Simulation summary

- Pb7SnTe8 (Fm-3m): r2SCAN hole Fröhlich polaron binding energy 5 meV, Fröhlich binding energy for electrons 7 meV
- cubic perovskite RbMgF3 (Pm-3m): r2SCAN hole Fröhlich polaron binding energy 529 meV, Fröhlich binding energy for electrons 174 meV